First-principles data

At the r²SCAN level, monoclinic YTlK2O4 [P2/m] shows a number of electrons in occupied 3p states per K atom of 6.0, a potassium 3p band centre (filled states only, valence band top at zero) of -12.16 eV, a number of electrons in occupied 6s states per Tl atom of 0.9, a thallium 6s band centre (filled states only, valence band top at zero) of -4.84 eV, a number of electrons in occupied 6p states per Tl atom of 0.7 and a thallium 6p band centre (filled states only, valence band top at zero) of -2.20 eV.
According to r²SCAN, hexagonal Au5Ag [P-62m] has a number of electrons in occupied 4d states per Ag atom of 9.9, a centre of gravity of the occupied Ag 4d states with respect to the Fermi energy of -4.56 eV, a number of electrons in occupied 5d states per Au atom of 9.8 and a centre of gravity of the occupied Au 5d states with respect to the Fermi energy of -4.24 eV.
At the r2SCAN+rVV10 level, orthorhombic C7H14Br2O3 [Pmn2_1] shows a number of electrons in occupied 4p states per Br atom of 5.1 and a bromine 4p band centre (filled states only, valence band top at zero) of -1.76 eV.
According to r²SCAN, tetragonal In4CoMg [I4/mcm] has a number of electrons in occupied 3d states per Co atom of 7.9, a centre of gravity of the occupied Co 3d states with respect to the Fermi energy of -1.64 eV, a number of electrons in occupied 5s states per In atom of 1.2, a centre of gravity of the occupied In 5s states with respect to the Fermi energy of -5.22 eV, a number of electrons in occupied 5p states per In atom of 2.2 and a centre of gravity of the occupied In 5p states with respect to the Fermi energy of -3.21 eV.